Simulation summary

According to r2SCAN+rVV10, Ba4HfAs4 (P4_2/nmc, tetragonal) (at 600 K) has a median free path of the heat carriers of 16 nm, a κ-weighted median phonon speed of 1.6 km/s and a median lifetime of the phonons responsible for heat conduction of 7.9 ps.

According to r2SCAN, Y2AgAuO4 (P-6m2, hexagonal) (at 300 K) has a median free path of the heat carriers of 72 nm, a κ-weighted median phonon speed of 2.7 km/s and a median lifetime of the phonons responsible for heat conduction of 29 ps.

According to r2SCAN, Sc3SnS6 (R-3, rhombohedral) (at 300 K) has a median free path of the heat carriers of 73 nm, a κ-weighted median phonon speed of 2.8 km/s and a median lifetime of the phonons responsible for heat conduction of 19 ps.

According to r2SCAN, Co2MnSe4 (Fd-3m, cubic) (at 600 K) has a median free path of the heat carriers of 47 nm, a κ-weighted median phonon speed of 2.4 km/s and a median lifetime of the phonons responsible for heat conduction of 19 ps.